Computed values

We ran DFT-LDA on L12 TaIr3 [Pm-3m] and found that its unit cell volume (4 atoms) is 57.36 Å³.
When Cu7Ge [Fm-3m] is calculated with HSE12s, the unit cell volume (32 atoms) is 397.7 Å³.
We ran r2SCAN+U on hexagonal BaFeO₃ [#194] and found that its unit cell volume (Z = 4) is 261.4 Å³ and its volume per atom is 13.07 Å³.
We ran r2SCAN meta-GGA on Sr12Al14O32Te [I-4] and found that its unit cell volume (118 atoms) is 1893 Å³.